DFT results

Crystal & Space group & Functional & Remark & Result \\
\hline
GaPt$_{2}$CaSr & #44 & SevenNet-0 (machine-learned potential) & - & unit cell volume 228.3 Å³; number of formula units Z 2 \\
InAg$_{2}$Sr & #62 & r²SCAN & - & unit cell volume (Z = 4) 404.8 Å³ \\
C$_{15}$H$_{11}$BrF$_{3}$NO$_{2}$S & #4 & r2SCAN+rVV10 & - & cell volume V 748.0 Å³; number of atoms in the cell 68; volume per atom 11.00 Å³ \\
NbPtSi2 & P4/nmm & PET-OMat-S (machine-learned potential) & - & unit cell volume 124.4 Å³; number of atoms in the cell 8 \\
Ni$_{3}$IrTi$_{3}$Si$_{5}$ & #160 & MACE-MPA-0 (machine-learned potential) & - & unit cell volume (hexagonal axes, Z = 3) 536.9 Å³; volume per atom 14.91 Å³ \\
RhRuCa$_{2}$Ge$_{2}$ & #115 & revTPSS & - & conventional cell volume 120.0 Å³; number of formula units Z 1 \\
BeRbCl$_{3}$ & #36 & r2SCAN-L & - & unit cell volume 513.4 Å³; number of atoms in the cell 20; volume per atom 25.67 Å³ \\
NbPdGe & I4mm & GGA-PBEsol & - & volume of the unit cell 92.92 Å³; number of formula units Z 2 \\
Sn$_{2}$TiS$_{2}$SeTe$_{3}$ & #1 & rev-vdW-DF2 & - & volume of the unit cell 249.4 Å³; number of formula units Z 1 \\
PdV$_{2}$Ta$_{6}$ & #71 & HSE06 & - & volume of the unit cell 299.4 Å³; number of atoms in the cell 18 \\
ScY$_{3}$Mg$_{2}$ & #123 & HSE06 & - & unit cell volume 170.8 Å³; number of formula units Z 1 \\
Ag$_{2}$AuNi$_{5}$ & #42 & HISS & doubtful & unit cell volume (32 atoms) 462.8 Å³; volume per atom 14.46 Å³ \\
Ti$_{2}$La$_{2}$O$_{7}$ & #36 & r²SCAN & - & volume of the unit cell 558.1 Å³; number of formula units Z 4 \\
La$_{8}$Ca$_{3}$N$_{9}$H$_{2}$ & #12 & r2SCAN+rVV10 & - & volume of the unit cell 787.2 Å³; number of formula units Z 2 \\
SbInS$_{3}$ & #161 & GGA-PBEsol & - & cell volume (hexagonal axes, 30 atoms) 724.3 Å³ \\
B1 ScS & - & LDA & - & volume of the unit cell 133.2 Å³; number of atoms in the cell 8; volume per atom 16.66 Å³ \\